1. ZnGaAlSeS₂Te in P1: PET-OMat-S+D3(BJ) (machine-learned potential) conventional cell volume (7 atoms) 165.6 Å³
2. o-silicon diphosphide in Pnma: r2SCAN+rVV10 volume of the unit cell 493.4 Å³, number of atoms in the cell 24, volume per atom 20.56 Å³
3. Cu15Si4 in I-43d: DFT (r2SCAN) unit-cell volume (Z = 4) 888.4 Å³, volume per atom 11.69 Å³
4. Ca₄Zr₄Ge₇O₂₄(CO₄) in P1: DFT (r2SCAN) volume of the unit cell (Z = 1) 572.9 Å³, volume per atom 13.02 Å³
5. InScAl₂O₆ in P2₁/c: SevenNet-0+D3(BJ) (machine-learned potential) volume of the unit cell (Z = 2) 219.3 Å³
6. GdLaO₃ in P6₃/mmc: DFT (r2SCAN) unit cell volume 174.1 Å³, number of atoms in the cell 10, volume per atom 17.41 Å³
7. Pd₆Ga₂Al₅ in R-3m: DFT (r2SCAN) unit cell volume (hexagonal axes) 581.9 Å³, number of atoms in the cell 39
8. Ba₃Cd₂P₄ in C2/m: hybrid DFT (HSE06) volume of the conventional unit cell (18 atoms) 473.4 Å³
9. Ag3In in Pmm2: DFT (PBEsol) volume of the conventional unit cell (4 atoms) 71.22 Å³
10. Cu₂MgGeSe₄ in Pmn2₁: hybrid DFT (HSE06) cell volume V (Z = 2) 367.2 Å³, volume per atom 22.95 Å³
11. Rb₃ScI₆ in Fm-3m: SevenNet-0 (machine-learned potential) volume of the unit cell (Z = 4) 2088 Å³, volume per atom 52.19 Å³
12. Rb₂Sc₅MgIr₈Ge₂ in I4/mmm: r2SCAN+rVV10 volume of the unit cell (Z = 2) 688.7 Å³
13. CaNiSnO(PO4)2 in Pnma: r2SCAN+U volume of the unit cell (Z = 4) 703.9 Å³
14. BaSrBi₂O₂Se₃ in Cm: DFT (r2SCAN) unit cell volume 466.7 Å³, number of formula units Z 2, volume per atom 25.93 Å³
15. MgZrRu₄ in F-43m: DFT (r2SCAN) unit cell volume (24 atoms) 383.6 Å³
16. KAlS₃ in Cmc2₁: DFT (PBEsol) unit cell volume 459.2 Å³, number of atoms in the cell 20, volume per atom 22.96 Å³